Calculations on Li4InBr5 [P3m1, No. 156] with r2SCAN+rVV10 yield a m_e* of 0.99 m_0.

Calculations on BaSrZnP2 [Cmc21, No. 36] with GLLB-SC yield a m_e* of 0.35 m_0.

Calculations on Ho2Be2SiO7 [P-421m] with r2SCAN meta-GGA yield a m_e* of 0.61 m_0.

Calculations on Ga4TeSe2S [Cm, No. 8] with HSE06+D3(BJ) (remark: doubtful) yield a m_e* of 0.34 m_0.

Calculations on YScAl2N4 [R3m, No. 160] with r2SCAN-L yield a m_e* of 0.36 m_0.

Calculations on CaTiN2 [Pna21] with r2SCAN meta-GGA yield a m_e* of 0.98 m_0.

With r2SCAN meta-GGA, we obtain for Rb6MgF8 [Fm-3m, No. 225] a m_e* of 0.67 m_0.

Calculations on LaAg2BiS4 [P2/m, No. 10] with r2SCAN meta-GGA yield a m_e* of 0.33 m_0.

Calculations on EuAl2Br8 [P2/c, No. 13] with r2SCAN+rVV10 yield a m_e* of 0.47 m_0.

Calculations on BAsO3 [P21/c, No. 14] with r2SCAN+rVV10 yield a m_e* of 1.20 m_0.

Calculations on K4GeO4 [P21/c] with r2SCAN meta-GGA yield a m_e* of 0.46 m_0.

Calculations on ZnGaAlTeSe3 [P1] with r2SCAN+rVV10 yield a m_e* of 0.27 m_0.